## CdCuOS (P4/nmm)
DFT-HSE06 results
remark: doubtful: it relaxed to a cell whose proportions differ from the given one's by over 8%
frequency of the lowest Γ-point optical mode (negative values denote imaginary frequencies): 15.94 1/cm

## Y2SH4 (R-3m)
vdW-DF-cx results
frequency of the lowest Γ-point optical mode (negative values denote imaginary frequencies): 117.2 1/cm